Calculated properties

trigonal U2N2S (P-3m1, #164) / r2SCAN / crystallographic density D_x 10.49 g/cm^3 / cohesive energy per atom 6.58 eV atom⁻¹ / total density of states (TDOS) at E_F 0.808 per eV per atom
tetragonal Al2V3 (I4/mmm, #139) / r2SCAN / crystallographic density D_x 4.78 g/cm^3 / cohesive energy per atom 4.47 eV atom⁻¹ / total density of states (TDOS) at E_F 0.79 per eV per atom
LiNi3O4 (C2/m) / r2SCAN+U / crystallographic density D_x 5.81 g/cm^3 / ΔE vs. competing phases 7 meV/atom
tetragonal Tl4CsI5 (P4/m, #83) / r2SCAN+rVV10 / crystallographic density D_x 6.83 g/cm^3 / ΔE vs. competing phases 17 meV/atom / cohesive energy per atom 2.67 eV atom⁻¹
Ga2B3P5O20 (C2) / r2SCAN / crystallographic density D_x 2.96 g/cm^3 / ΔE vs. competing phases 15 meV/atom / cohesive energy per atom 5.66 eV atom⁻¹
half-Heusler NiMnSb / PBE / crystallographic density D_x 7.58 g/cm^3 / ΔE vs. competing phases -4 meV/atom / cohesive energy per atom 3.96 eV atom⁻¹ / total density of states (TDOS) at E_F 0.25 per eV per atom; vs experimental value: density = 7530 kg/m³ (C1_b half-Heusler)
Na2FeO3 (Cmcm) / r2SCAN / crystallographic density D_x 2.70 g/cm^3 / cohesive energy per atom 4.14 eV atom⁻¹
triclinic Ag3Li3F13 (P-1, #2) / r2SCAN / crystallographic density D_x 4.06 g/cm^3 / ΔE vs. competing phases 29 meV/atom / cohesive energy per atom 3.07 eV atom⁻¹
cation-ordered wurtzite WZn3N4 / r2SCAN / crystallographic density D_x 7.43 g/cm^3 / ΔE vs. competing phases -188 meV/atom / cohesive energy per atom 4.36 eV atom⁻¹
monoclinic ThYB2N2 (C2/m, #12) / r2SCAN / crystallographic density D_x 8.09 g/cm^3 / ΔE vs. competing phases 33 meV/atom / cohesive energy per atom 6.71 eV atom⁻¹ / total density of states (TDOS) at E_F 0.17 per eV per atom
orthorhombic lithium beryllium silicate (Pmn2_1, #31) / r2SCAN / crystallographic density D_x 2.74 g/cm^3 / cohesive energy per atom 5.67 eV atom⁻¹; vs experimental value: Li2BeSiO4 (liberite, Pc): density = 2.688 g/cm³
orthorhombic Li3B2O4F (Amm2, #38) / r2SCAN / crystallographic density D_x 2.30 g/cm^3 / cohesive energy per atom 5.56 eV atom⁻¹
Ti4C3N (Pm-3m) / LDA / crystallographic density D_x 5.27 g/cm^3 / total density of states (TDOS) at E_F 0.24 per eV per atom
BiSbS3 (R3m) / r2SCAN / crystallographic density D_x 5.38 g/cm^3 / ΔE vs. competing phases 59 meV/atom / cohesive energy per atom 3.04 eV atom⁻¹
orthorhombic SrAg2SiTe4 (I222, #23) / r2SCAN / crystallographic density D_x 5.64 g/cm^3 / cohesive energy per atom 3.23 eV atom⁻¹
trigonal sodium aluminum molybdate (P-3m1, #164) / r2SCAN / crystallographic density D_x 3.68 g/cm^3 / ΔE vs. competing phases 7 meV/atom / cohesive energy per atom 5.62 eV atom⁻¹; vs experimental value: NaAlMo2O8 (monoclinic, C2/c): density = 3.638 g/cm³ (theoretical density from crystal structure)
trigonal PtZn2Cl8 (P-3, #147) / rev-vdW-DF2 / crystallographic density D_x 3.71 g/cm^3 / ΔE vs. competing phases 136 meV/atom
pyrite-type ruthenium ditelluride / r2SCAN / crystallographic density D_x 8.87 g/cm^3 / cohesive energy per atom 4.00 eV atom⁻¹; vs experimental value: density = 9.066 g/cm³ (pyrite)
tetragonal FeTlF4 (I4_1/a, #88) / PBE / crystallographic density D_x 4.80 g/cm^3 / ΔE vs. competing phases 26 meV/atom / cohesive energy per atom 4.00 eV atom⁻¹
tetragonal GaV2 (I4/mcm, #140) / PBE / crystallographic density D_x 6.66 g/cm^3 / ΔE vs. competing phases 134 meV/atom / cohesive energy per atom 4.52 eV atom⁻¹ / total density of states (TDOS) at E_F 0.89 per eV per atom
trigonal potassium hexachloroplumbate(IV) (P-31m, #162) / r2SCAN+rVV10 / crystallographic density D_x 2.75 g/cm^3 / cohesive energy per atom 2.95 eV atom⁻¹
Li2ZrF6 (P21/c) / r2SCAN / crystallographic density D_x 3.82 g/cm^3 / ΔE vs. competing phases -13 meV/atom / cohesive energy per atom 5.26 eV atom⁻¹
monoclinic MgCu3S8 (C2/m, #12) / r2SCAN / crystallographic density D_x 3.81 g/cm^3 / ΔE vs. competing phases 46 meV/atom / cohesive energy per atom 3.47 eV atom⁻¹ / total density of states (TDOS) at E_F 0.42 per eV per atom
CeCr2B6 (Immm), no spin / PBE / crystallographic density D_x 6.15 g/cm^3 / cohesive energy per atom 6.19 eV atom⁻¹ / total density of states (TDOS) at E_F 0.37 per eV per atom
Ru2Al2Si (I4/mmm) / r2SCAN / crystallographic density D_x 7.20 g/cm^3 / ΔE vs. competing phases 80 meV/atom / cohesive energy per atom 5.56 eV atom⁻¹ / total density of states (TDOS) at E_F 0.13 per eV per atom
CuAuS (Cmcm) / r2SCAN / crystallographic density D_x 8.73 g/cm^3 / cohesive energy per atom 3.57 eV atom⁻¹
trigonal TaMn4S8 (P3m1, #156) / r2SCAN / crystallographic density D_x 4.48 g/cm^3 / ΔE vs. competing phases 91 meV/atom / cohesive energy per atom 4.32 eV atom⁻¹ / total density of states (TDOS) at E_F 0.31 per eV per atom
tetragonal GaSrN (P4/nmm, #129) / r2SCAN / crystallographic density D_x 5.08 g/cm^3 / total density of states (TDOS) at E_F 0.17 per eV per atom
rhombohedral YTlS2 (R-3m, #166) / PBE / crystallographic density D_x 5.59 g/cm^3 / ΔE vs. competing phases -57 meV/atom / cohesive energy per atom 4.60 eV atom⁻¹
tetragonal CdAgHf2 (P4/nmm, #129) / r2SCAN / crystallographic density D_x 11.72 g/cm^3 / ΔE vs. competing phases -17 meV/atom / cohesive energy per atom 4.28 eV atom⁻¹ / total density of states (TDOS) at E_F 0.33 per eV per atom
MgAgAs-type SnAuSc / r2SCAN / crystallographic density D_x 8.87 g/cm^3 / ΔE vs. competing phases -165 meV/atom / cohesive energy per atom 4.39 eV atom⁻¹
CrB-type calcium monosilicide / r2SCAN / crystallographic density D_x 2.39 g/cm^3 / cohesive energy per atom 3.99 eV atom⁻¹ / total density of states (TDOS) at E_F 0.375 per eV per atom; vs experimental value: density = 2.39 g/cm³